[r2SCAN meta-GGA] Fe3Ni2Rh3 (space group Immm, no. 71): mean Fe Bader volume = 10.1 Å³, mean Ni Bader volume = 11.5 Å³, mean Rh Bader volume = 16.1 Å³
[r2SCAN shifted to the HSE06 gap] Ca3Ga2P4 (space group Pnnm, no. 58): refractive index extrapolated to infinite wavelength = 2.94, high-frequency dielectric constant = 8.64, 589 nm refractive index = 3.29, optical anisotropy Δn in the long-wavelength limit = 0.131, birefringence at 589 nm = 0.278, direct absorption onset at α = 1 μm⁻¹ = 1.57 eV